Simulation summary

Crystal	Symmetry	System	Functional	Remark	Result
β-silicon nitride	P63/m	Hf substituting for Si complexed with O substituting for N	hybrid DFT (HSE06)	the host may rearrange around Hf_Si–O_N(-1)	metastable (-/0) acceptor level above the valence band 3.58 eV; metastable (-/0) acceptor level below the conduction band 2.19 eV; metastable (2-/-) double acceptor level above the valence band 5.21 eV; metastable (2-/-) double acceptor level below the conduction band 0.56 eV
β-gallium(III) oxide	C2/m	Sn substituting for Ga complexed with a vacant Ga site	DFT (r2SCAN)	Sn_Ga–v_Ga(+2) can rearrange into a lower defect; the host may rearrange around Sn_Ga–v_Ga(+2); Sn_Ga–v_Ga can rearrange into a lower defect	metastable (+/2+) double donor level above the valence band 0.61 eV
hexagonal La2O3	P-3m1	Y on La's site next to a vacancy of O	PBE0	-	metastable (-/0) acceptor level above the valence band 5.49 eV; metastable (2-/-) double acceptor level above the valence band 5.50 eV
orthorhombic hafnia	Pca21	Al substituting for Hf complexed with Y substituting for Hf	DFT (r2SCAN)	-	metastable (-/0) acceptor level above the valence band 0.62 eV; metastable (2-/-) double acceptor level above the valence band 0.59 eV
cubic indium(III) oxide	-	C substituting for O complexed with Ge substituting for In	DFT (r2SCAN)	-	metastable (3+/4+) transition level above the valence band 0.50 eV
zircon-type hafnium orthosilicate	-	B substituting for Si complexed with a Si-on-Hf antisite	DFT (r2SCAN)	-	metastable (0/+) donor level above the valence band -0.27 eV
ordered Hf0.5Zr0.5O2	Pc	W substituting for Hf complexed with Y substituting for Hf, chemically ordered alloy	DFT (r2SCAN)	-	metastable (3-/2-) triple acceptor level above the valence band 4.25 eV
wurtzite GaN	P63mc	As on N's site next to interstitial F	hybrid DFT (HSE06)	As_N–F_i can rearrange into a lower defect; the host may rearrange around As_N–F_i(+3)	metastable (2+/3+) triple donor level above the valence band 1.05 eV; metastable (2+/3+) triple donor level below the conduction band 2.15 eV
hexagonal germania	-	Si substituting for Ge complexed with a vacant O site	DFT (r2SCAN)	-	metastable (0/+) donor level above the valence band 1.91 eV
cubic Sc2O3	Ia-3	Al on Sc's site next to interstitial H	hybrid DFT (HSE06)	-	metastable (0/+) donor level above the valence band 5.66 eV; metastable (0/+) donor level below the conduction band 0.04 eV
θ-Al2O3	C2/m	Si on Al's site next to Si on Al's site	DFT (r2SCAN)	-	metastable (+/2+) double donor level above the valence band 4.83 eV; metastable (0/+) donor level above the valence band 4.05 eV; metastable (2-/-) double acceptor level above the valence band 5.00 eV
wurtzite aluminum nitride	P63mc	Li substituting for Al complexed with a H interstitial	hybrid DFT (HSE06)	-	metastable (3-/2-) triple acceptor level above the valence band 3.49 eV; metastable (3-/2-) triple acceptor level below the conduction band 2.11 eV